Computed values

crystal	space group	functional	result
KH2PO2	C2/c	DFT-r2SCAN	elastic tensor component C11 53.4 GPa; elastic tensor component C12 15.1 GPa; elastic tensor component C13 17.9 GPa; elastic tensor component C22 25.6 GPa; elastic tensor component C23 5.6 GPa; elastic tensor component C33 30.1 GPa
Sr2CoGa6 intermetallic	C2/m	DFT-r2SCAN	elastic tensor component C44 37.6 GPa; elastic tensor component C55 29.1 GPa; elastic tensor component C66 25.8 GPa; elastic tensor component C15 -7.1 GPa; elastic tensor component C25 14.7 GPa; elastic tensor component C35 -19.4 GPa
YAgSeS	P2_1	DFT-r2SCAN	elastic tensor component C44 44.0 GPa; elastic tensor component C55 30.6 GPa; elastic tensor component C66 30.8 GPa; elastic tensor component C15 -1.7 GPa; elastic tensor component C25 0.0 GPa; elastic tensor component C35 -3.0 GPa
TaNiRu	Cm	DFT-r2SCAN	elastic tensor component C44 113 GPa; elastic tensor component C55 76.3 GPa; elastic tensor component C66 114 GPa; elastic tensor component C15 45.5 GPa; elastic tensor component C25 -29.4 GPa; elastic tensor component C35 -36.4 GPa
strontium lutetium oxide Sr3Lu4O9	R3	DFT-r2SCAN	elastic tensor component C11 221 GPa; elastic tensor component C12 103 GPa; elastic tensor component C13 63.1 GPa; elastic tensor component C33 245 GPa; elastic tensor component C44 43.9 GPa; elastic tensor component C14 0.7 GPa
CuMnO3	P-1	r2SCAN+U	elastic tensor component C11 339 GPa; elastic tensor component C12 139 GPa; elastic tensor component C13 131 GPa; elastic tensor component C22 302 GPa; elastic tensor component C23 113 GPa; elastic tensor component C33 290 GPa
M-YTaO4	C2/c	DFT-r2SCAN	elastic tensor component C46 -5.9 GPa
samarium iridium silicide SmIr2Si2	I4/mmm	DFT-r2SCAN	elastic tensor component C11 330 GPa; elastic tensor component C12 145 GPa; elastic tensor component C13 99.6 GPa; elastic tensor component C33 283 GPa; elastic tensor component C44 116 GPa; elastic tensor component C66 154 GPa
CaMgP2O7	P-1	DFT-r2SCAN	elastic tensor component C44 43.0 GPa; elastic tensor component C55 68.5 GPa; elastic tensor component C66 53.2 GPa; elastic tensor component C14 3.3 GPa; elastic tensor component C15 -6.9 GPa; elastic tensor component C16 -5.6 GPa
NdAl3(BO3)4	C2/c	DFT-r2SCAN	elastic tensor component C46 11.3 GPa
Y4SbS3	Cmmm	DFT-r2SCAN	elastic tensor component C11 153 GPa; elastic tensor component C12 25.9 GPa; elastic tensor component C13 81.8 GPa; elastic tensor component C22 212 GPa; elastic tensor component C23 25.7 GPa; elastic tensor component C33 150 GPa
Ni4Rh3 intermetallic	C2/m	DFT-r2SCAN	elastic tensor component C11 371 GPa; elastic tensor component C12 187 GPa; elastic tensor component C13 135 GPa; elastic tensor component C22 311 GPa; elastic tensor component C23 180 GPa; elastic tensor component C33 364 GPa